First-principles data

Q: What does r²SCAN give for the potassium zinc hydride K3ZnH5 (I4/mcm)?
A: The effective hole mass parallel to the ab plane is 3.5 m_0 and the hole mass parallel to the c-axis is 1.6 m_0.

Q: What does r²SCAN give for the potassium gallium fluoride K3GaF6 (R-3)?
A: The effective hole mass parallel to the ab plane is 25 m_0 and the hole mass parallel to the c-axis is 29 m_0.

Q: What does r²SCAN give for CaMg2TcN4 (Pmn21)?
A: The hole mass parallel to the c-axis is 3.8 m_0, the hole effective mass along a is 4.5 m_0 and the hole effective mass along b is 12 m_0.

Q: What does r2SCAN+U give for Ba2MnSi2O7Cl (P4bm)?
A: The effective hole mass parallel to the ab plane is 45 m_0 and the hole mass parallel to the c-axis is 1.4 m_0.